PBEsol predicts that Si: silicon with 1 As and 1 B added, and 1 Si removed, in charge state +1, structure a62224 has a total energy change from the initial state of -0.19 eV.